With DFT-r2SCAN, we obtain for a (11-20)-oriented surface of TiTaZnC [R3m] (d_slab = 6.1 Å) a specific surface energy of 2.38 J/m². Calculations on a (11-20)-oriented surface of Co2PdNi4 [R-3m] (d_slab = 5.0 Å) with EAM (force field) yield a specific surface energy of 1.96 J/m². With DFT-r2SCAN, we obtain for the (010) surface of MnFeGa [Pnma] a specific surface energy of 1.86 J/m². Calculations on a (101)-oriented surface of CaCuRhO4 [Imma] (top layer a half layer of Cu, then Ca) with DFT-r2SCAN yield a specific surface energy of 1.03 J/m². With DFT-HSE06, we obtain for a (110)-oriented surface of Co2Pd2Ni [I4mm] (d_slab = 5.5 Å) (remark: doubtful: it includes the strain energy of another functional's geometry) a specific surface energy of 1.34 J/m². Calculations on a (100)-oriented surface of Ta2NiRhBe2 [Cmcm] (NSP calculation) with DFT-r2SCAN yield a specific surface energy of 2.68 J/m². With DFT-r2SCAN, we obtain for the (010) surface of Zr2TiN2 [C2/m] a specific surface energy of 1.69 J/m². With DFT-r2SCAN, we obtain for a (101)-oriented surface of ScMoSi [Pnma] a specific surface energy of 1.94 J/m². With r2SCAN+rVV10, we obtain for a (130)-oriented surface of AcCu3 [Immm] a specific surface energy of 1.14 J/m². With r2SCAN+rVV10, we obtain for a (10-11)-oriented surface of NaLaCd2Te2S2 [R-3m] (remark: perhaps lowered by a distortion) a specific surface energy of 0.50 J/m². Calculations on a (310)-oriented surface of Ta2ReZn [Fm-3m] with DFT-PBEsol yield a specific surface energy of 2.40 J/m². Calculations on a (110)-oriented surface of MnCo3 [P4/mmm] with DFT-r2SCAN yield a specific surface energy of 2.40 J/m². With DFT-PBEsol, we obtain for a (001)-oriented surface of BaY3Ru [Pmma] (d_slab = 6.6 Å) a specific surface energy of 0.62 J/m². Calculations on the (10-10) surface of NiAs-type IrSn [P63/mmc] with DFT-r2SCAN yield a specific surface energy of 1.32 J/m². Calculations on a (10-11)-oriented surface of YAl2Si2 [P-3m1] (top layer Al, then Si) with DFT-r2SCAN yield a specific surface energy of 0.86 J/m². With r2SCAN+rVV10, we obtain for a (10-11)-oriented surface of LaPdSb [P6_3/mmc] a specific surface energy of 1.20 J/m². Calculations on a (112)-oriented surface of TbNiGa4 [Cmcm] (NSP calculation) with DFT-r2SCAN yield a specific surface energy of 1.09 J/m². With DFT-r2SCAN, we obtain for a (101)-oriented surface of ordered Mg0.5Hg0.5SiP2 [I-4] (remark: may be polar) a specific surface energy of 0.96 J/m². With DFT-r2SCAN, we obtain for a (110)-oriented surface of zircon-type terbium chromate(V) (top layer 2 O, then TbCr, pattern: 2 of 2 that end so) a specific surface energy of 0.81 J/m². Calculations on a (012)-oriented surface of Dy2PdGe [P2_1/m] with DFT-r2SCAN yield a specific surface energy of 1.09 J/m². Calculations on a (010)-oriented surface of Ru3Co2Ni2 [Cm] (d_slab = 6.4 Å) with HISS (remark: doubtful: it includes the strain energy of another functional's geometry) yield a specific surface energy of 2.09 J/m². With MACE-MPA-0 (machine-learned potential), we obtain for a (110)-oriented surface of Ti3FeRh2 [P4/mmm] (d_slab = 6.2 Å) a specific surface energy of 1.98 J/m². With DFT-r2SCAN, we obtain for a (10-10)-oriented surface of Al2C [P6_3/mmc] a specific surface energy of 1.27 J/m². Calculations on a (001)-oriented surface of Nb3Os2Ir3 [P4_2/n] with DFT-r2SCAN yield a specific surface energy of 2.93 J/m². Calculations on a (011)-oriented surface of BaSr2FeO5 [Immm] (top layer a half layer of Ba, then O) with DFT-r2SCAN yield a specific surface energy of 0.78 J/m². With DFT-r2SCAN, we obtain for a (0001)-oriented surface of C14 Laves phase BaMg2 (top layer a half layer of Mg, then Ba) a specific surface energy of 0.58 J/m². Calculations on the (021) surface of Ag2BiIO6 [C2/m] with r2SCAN+rVV10 yield a specific surface energy of 1.01 J/m². With r2SCAN+rVV10, we obtain for a (10-1)-oriented surface of Al2SnCl8 (tin(II) tetrachloroaluminate) [C2/c] a specific surface energy of 0.17 J/m². Calculations on a (010)-oriented surface of Y2CuAl3 [Cm] (d_slab = 11.1 Å) with DFT-r2SCAN yield a specific surface energy of 1.41 J/m². Calculations on a (130)-oriented surface of CsLaMgTe3 [Cmcm] with r2SCAN+rVV10 yield a specific surface energy of 0.37 J/m². Calculations on the (001) surface of Ni2CrMoO8 [Amm2] with DFT-r2SCAN yield a specific surface energy of 0.79 J/m². With DFT-r2SCAN, we obtain for a (10-10)-oriented surface of Y3MnGaS7 [P6_3] (top layer a half layer of Mn, then S) a specific surface energy of 0.68 J/m².